First-principles data

| crystal | symmetry | functional | net magnetic moment [μB per formula unit] |
|---|---|---|---|
| RbLi5Se3 | P-3m1 | DFT (r2SCAN) | 0.00 |